crystal	symmetry	system	functional	remark	result	experiment
monoclinic AlSbI6	C2/c	-	r2SCAN+rVV10	-	density ρ 4.23 g/cm3; E_hull (compound itself excluded from the hull) 27 meV/atom; atomization energy per atom 2.43 eV/atom	AlSbI6 (monoclinic): density = 4.39 g/cm³ (calculated from X-ray cell)
Cu8(AsPO7)(P2O7)3	P1	-	r2SCAN	-	volume 11.4 Å^3/atom	-
monoclinic Al3Ir2Si	Cm	-	r2SCAN	-	density ρ 9.23 g/cm3; atomization energy per atom 5.70 eV/atom; Fermi-level density of states 0.18 per eV per atom	-
double perovskite IrLuBa2O6	-	-	r2SCAN	-	formation energy per atom -2.63 eV/atom	-
monoclinic MgBaAs2O7	P21/c	-	HSE06	-	computed energy band gap 5.68 eV	-
trigonal Sn3S2Se4	P3m1	-0.75% uniaxial strain along [1-100]	r2SCAN+D3(BJ)	-	hole effective mass m_h* harmonically averaged over directions 0.600 m_e; ΔE vs. the undeformed cell 0.494 meV/atom; uniaxial stress (tension positive) -0.810 GPa	-
cubic AlRuWTi	F-43m	-	PBE	-	mean density of states in a window of roughly ±0.2 eV centred on E_F 1.252 states/eV per atom; average Fermi velocity 2.920 10⁵ m/s	-
tetragonal TiClF3	I4mm	-	rev-vdW-DF2	-	magnetic moment 0.00 Bohr magnetons per atom	-
orthorhombic NiCo5Fe4	Cmmm	-	PBEsol	-	magnetic moment 1.96 Bohr magnetons per atom	-
monoclinic TaHf3Se8	C2/m	free-standing 2D crystal, 1 layer	PBE+D3(BJ)	-	cleaving energy 0.47 J m⁻²	-
tetragonal Al2ZnIr3	P4/mmm	-	r2SCAN	-	density ρ 14.37 g/cm3; E_hull (compound itself excluded from the hull) -3 meV/atom; atomization energy per atom 5.82 eV/atom; Fermi-level density of states 0.17 per eV per atom	-
hexagonal Tl2Sb	P-62m	-	r2SCAN	-	computed energy band gap 0.00 eV	-
cubic ordered AlSb0.25P0.75	P-43m	-	PBE	-	Voigt–Reuss–Hill shear modulus 40.99 GPa; Young's modulus (Voigt–Reuss–Hill average) 103.2 GPa; Γ-point frequency of the computational cell's topmost phonon branch 398.0 cm-1; E_mix (ref. AlSb and AlP, both F-43m) 64.00 meV/atom; isotropic Poisson ratio (VRH) 0.260; calculated Vickers hardness (empirical relation) 6.189 GPa	-
K2MnSbCl	P4/nmm	-	HSE06	-	computed smallest direct gap 1.62 eV; computed band gap with SOC 1.53 eV	-
monoclinic TlCs2F5	C2/m	-	HSE06	-	computed energy band gap 5.05 eV	-
rhombohedral calcium nitride bromide (Ca2NBr)	R-3m	-	r2SCAN	-	computed E_g (direct) 2.774 eV	-
monoclinic AuCuH2S2	P2/c	-	HSE06	-	computed energy band gap 2.40 eV	-
monoclinic SnGeS3	Cc	-	r2SCAN+rVV10	-	magnetic moment 0.00 Bohr magnetons per atom	-
monoclinic BeHCl	P21/c	-	HSE06	-	computed energy band gap 6.79 eV	-
trigonal La2CaGeBr4	P-3m1	gap: G0W0, wavelength: 1064, thickness: 500	an independent-particle absorption spectrum (r2SCAN+rVV10, shifted to G0W0's gap)	-	computed offset of the absorption edge above E_g 0.11 eV; spread in the absorption edge across light polarizations 0.42 eV; abs. coeff. (1064 nm) 13.98 per μm; maximum theoretical power conversion efficiency (PCE) of a solar absorber layer 500 nm thick 24.0 %; optical constant n at 1064 nm 2.53; Δn at 1064 nm 0.090	-
CuAl2	P-3m1	-	PBEsol	doubtful	average Fermi velocity 10.58 10⁵ m/s	-
Mg2CuZn3	P63/mmc	-	r2SCAN, for the best-conducting or the mean polarisation	-	ħω_p of the lowest plasmon (most conductive polarisation or polarisation average) 12.43 eV	-
tetragonal PdFeTl2Cl6	I4/mmm	-	r2SCAN+U+rVV10	-	density ρ 5.29 g/cm3; E_hull (compound itself excluded from the hull) 66 meV/atom	-
rhombohedral Cd2SBr2	R-3m	-	a calculation of effective masses (r2SCAN on HSE06+D3's structure, without spin-orbit coupling)	-	⟨m_h*⟩ 1.58 m_e; electron DOS mass 0.92 m_e; lightest principal electron mass 0.32 m_e; electron effective mass in the heaviest direction 0.86 m_e; energy separation to the next conduction band at the CBM 2.96 eV; hole DOS mass 4.71 m_e	-